We ran r2SCAN+rVV10 on Tl2(OH)Cl (space group P21/m) and found that its calculated Eg^dir is 2.46 eV and its calculated Eg^SOC is 2.14 eV.
We ran r2SCAN+U on Bi2MnIrO8 (space group Cmmm) and found that its magnetic moment is 0.00 Bohr magnetons per atom.
When Bi2S2Se (space group R3m) is calculated with r2SCAN+D3(BJ), the ΔEf is -0.47 eV/atom.
When Hg2OCl2 (space group P21/c) is calculated with r2SCAN+D4, the magnetic moment is 0.00 Bohr magnetons per atom.
We ran DFT (r2SCAN) on BaRh5P3 (space group Cmcm) and found that its reflectance at 450 nm is 51 %, its reflectance at 550 nm is 53 %, its reflectance at 633 nm is 54 % and its reflectance at 650 nm is 54 %.
When Fe2WO6 (space group P42/mnm) is calculated with r2SCAN+U, the highest magnetic moment on any atom is 3.99 μB, the spontaneous magnetization is 0.00 T and the energy by which FM order is favored over the best competing order is -96 meV per magnetic atom.
When Cd3ZnS4 (space group P-43m) is calculated with a fit to the RPA's screening (on r2SCAN's bands), the screening parameter μ is 1.24 Å⁻¹.
When Ba3Ca12Mg (space group P4/mmm) is calculated with DFT (r2SCAN), the stiffness coefficient c11 is 26.6 GPa, the stiffness coefficient c12 is 5.8 GPa, the stiffness coefficient c13 is 14.2 GPa, the stiffness coefficient c33 is 14.9 GPa, the stiffness coefficient c44 is 13.9 GPa and the stiffness coefficient c66 is 6.8 GPa.
We ran r2SCAN+rVV10 on amorphous Zr49Si35Hf16 oxide (remark: a learned potential made the glass; this method failed its lab check; its conductivities tend to be low) and found that its harmonic (Allen-Feldman) thermal conductivity at 600 K is 0.947 W/m·K.
We ran r2SCAN+rVV10 on RbBS2 (space group R-3c) and found that its stiffness coefficient c11 is 36.1 GPa, its stiffness coefficient c12 is 21.2 GPa, its stiffness coefficient c13 is 12.8 GPa, its stiffness coefficient c33 is 19.6 GPa, its stiffness coefficient c44 is 4.0 GPa and its stiffness coefficient c14 is -2.7 GPa.
When BaIrTeO6 (space group P312) is calculated with r2SCAN shifted to the HSE06 gap, the calculated offset of the absorption onset above the band gap is 0.09 eV, the lowest photon energy with direct absorption coefficient α_dir ≥ 10 μm⁻¹ is 2.02 eV, the α at 589 nm (direct transitions only) is 11 per μm and the limiting efficiency of a 0.5-micrometre-thick solar cell based on the direct absorption spectrum is 21.2 %.
When BaPr2ZnS5 (space group I4/mcm) (at a temperature of 300 K) is calculated with DFT (r2SCAN), the phononic part of the thermal conductivity for heat flow along the crystallographic a axis is 1.4 W/m·K, the κ_lat (b axis) is 1.4 W/m·K and the lattice part of the thermal conductivity along c is 1.3 W/m·K.